At the DFT (r2SCAN) level, monoclinic InBaLiO3 (P21/m, no. 11) shows a distance to the next valence band of 0.00 eV.
At the DFT (r2SCAN) level, tetragonal K2LiN3H6 (P42/m, no. 84) shows a distance to the next valence band of 0.00 eV.
At the r2SCAN+rVV10 level, triclinic C8H30N4O12P4 (P-1, no. 2) shows a distance to the next valence band of 0.12 eV.
At the r2SCAN+rVV10 level, RbLiTiSe3 (C2/c) shows a distance to the next valence band of 0.32 eV.
At the r2SCAN+rVV10 level, KCl2 (C2/m) shows a distance to the next valence band of 0.00 eV.
According to r2SCAN+rVV10, monoclinic Cs6HI3Cl2 (C2/m, no. 12) has a distance to the next valence band of 1.00 eV.
According to DFT (r2SCAN), ReO3-type uranyl oxide has a distance to the next valence band of 0.00 eV.
At the DFT (r2SCAN) level, trigonal Li2ZrP2O8 (P-3, no. 147) shows a distance to the next valence band of 0.00 eV.
According to DFT (r2SCAN), rhombohedral PdMgLa2O6 (R-3, no. 148) has a distance to the next valence band of 0.14 eV.
At the DFT (r2SCAN) level, orthorhombic PtMg2O4 (Imma, no. 74) shows a distance to the next valence band of 0.46 eV.
According to r2SCAN+rVV10, monoclinic C5H8BF3N2 (P21/m, no. 11) has a distance to the next valence band of 0.77 eV.
According to r2SCAN+rVV10, monoclinic Pm2LaCs3Te6 (C2/m, no. 12) has a distance to the next valence band of 0.00 eV.
According to r2SCAN+rVV10, triclinic C16H16ClNO2 (P-1, no. 2) has a distance to the next valence band of 0.06 eV.
At the r2SCAN+rVV10 level, TlSr2YCl8 (P2/m) shows a distance to the next valence band of 0.95 eV.
According to r2SCAN+rVV10, C12H12BF2N3O (P-1) has a distance to the next valence band of 0.21 eV.
According to r2SCAN+rVV10, C10H7N5O2 (Cc) has a distance to the next valence band of 0.00 eV.